We ran r²SCAN+rVV10 on LuIr$_{2}$(100) [Fd$\bar{3}$m] on Sr$_{2}$TiO$_{4}$(001) [I4/mmm] and found that its minimum atom–atom distance between film and substrate is 1.99 Å and its interface dipole potential step ΔV is 2.54 eV.